r2SCAN predicts that Mn2Co3Al (space group No. 194) has a total magnetic moment per formula unit of 12.58 μB. HSE06 gives Gd3Si7 (space group Cmmm) (remark: another spin order may be lower) a net magnetic moment of 21.11 μB per formula unit. r2SCAN gives Na4Sb2O5 (space group No. 1) a net magnetic moment of 0.00 μB/formula unit. r2SCAN predicts that Li2NbO3 (space group No. 71) has a total magnetic moment of 0.00 μB/formula unit. r2SCAN gives Gd16Ga8O35 (space group No. 1) (remark: the magnetic order is undecided) a net magnetic moment of 0.00 μB/formula unit. MS2 predicts that MnNiPdO6 (space group No. 149) (remark: another spin order may be lower) has a magnetic moment of 3.00 μB per formula unit. r2SCAN gives Hf4FeCoP2 (space group No. 6) a magnetic moment per formula unit of 0.00 μB. r2SCAN predicts that NbMn3 (space group R-3m) has a magnetic moment of 0.00 μB/formula unit.